FeNbO4 [No. 12] (at 600 K) was studied in r2SCAN+U, where its median phonon MFP for thermal transport equals 19 nm, its median phonon group velocity (heat-carrying modes) equals 3.3 km/s and its median lifetime of heat-carrying phonons equals 4.4 ps.